{"formula": "LaScNiP₂", "sg": "P6₃mc, no. 186", "xc": "r2SCAN", "interband ε2 (0.5 eV)": 1.1, "interband ε2 (0.75 eV)": 2.7, "interband ε2 (1 eV)": 12, "interband ε2 (1.25 eV)": 24, "interband ε2 (1.5 eV)": 23, "interband ε2 (2 eV)": 15}
{"formula": "PdPtCu₂", "sg": "Cmmm, no. 65", "xc": "r2SCAN", "interband ε2 (3 eV)": 12, "interband ε2 (5 eV)": 5.3}
{"formula": "Sc₄Rh₂PdSn", "sg": "R-3m, no. 166", "xc": "r2SCAN", "interband ε2 (3 eV)": 11, "interband ε2 (5 eV)": 12}
{"formula": "ScZrIrZn", "sg": "F-43m, no. 216", "xc": "r2SCAN", "interband ε2 (3 eV)": 12, "interband ε2 (5 eV)": 13}
{"formula": "perovskite-type TmRh₃B", "xc": "r2SCAN", "interband ε2 (3 eV)": 14, "interband ε2 (5 eV)": 9.5}
{"formula": "Ga₄Al₅", "sg": "Cmmm, no. 65", "xc": "r2SCAN", "interband ε2 (3 eV)": 8.5, "interband ε2 (5 eV)": 1.6}
{"formula": "YSc5Ga6", "sg": "Immm", "xc": "r2SCAN", "interband ε2 (0.5 eV)": 13, "interband ε2 (0.75 eV)": 18, "interband ε2 (1 eV)": 28, "interband ε2 (1.25 eV)": 43, "interband ε2 (1.5 eV)": 37, "interband ε2 (2 eV)": 27}
{"formula": "Ba4MgZn", "sg": "P4/mmm", "xc": "r2SCAN", "interband ε2 (0.5 eV)": 43, "interband ε2 (0.75 eV)": 28, "interband ε2 (1 eV)": 24, "interband ε2 (1.25 eV)": 21, "interband ε2 (1.5 eV)": 17, "interband ε2 (2 eV)": 7.3}